Simulation summary

## sodium actinium oxide (NaAcO2) (C2/c, monoclinic)
r2SCAN meta-GGA results
total spin moment: 0.00 μB/formula unit

## magnesium manganese telluride (MgMnTe2) (Cm, monoclinic)
WC results
magnetic moment per formula unit: 0.00 μB

## NaTa7W10Sb2 (P4/mmm)
r2SCAN meta-GGA results
magnetic moment: 0.00 μB/formula unit

## La2IO6Cl (P1)
r2SCAN meta-GGA results
magnetic moment: 0.00 μB/formula unit

## Zr-Cr-Cd compound Zr2CrCd3 (Pc, monoclinic)
DFT (PBE) results
net moment per formula unit: 0.00 μB

## molybdenum titanium sulfide (MoTiS4) (P-4m2, tetragonal)
DFT (PBEsol) results
remark: another spin order may be lower
total spin moment per formula unit: 1.82 μB

## indium zirconium fluoride (In2ZrF11) (Ibam, orthorhombic)
r2SCAN meta-GGA results
total magnetic moment per formula unit: 1.00 μB

## baddeleyite-type scandium oxyfluoride
r2SCAN meta-GGA results
magnetic moment per formula unit: 0.00 μB